Computed values

| Formula | Space group | Theory | Electronic DOS in a window of about ±0.2 eV centered on the Fermi energy [states/eV per atom] | Average Fermi velocity [10⁵ m/s] | Hill shear modulus [GPa] | VRH Young's modulus [GPa] | Elastic stiffness coefficient c11 [GPa] | Elastic stiffness coefficient c12 [GPa] |
|---|---|---|---|---|---|---|---|---|
| RuCuAl2 | P4/mmm | r²SCAN | 0.278 | 7.011 | 97.46 | 246.3 | 279.2 | 126.8 |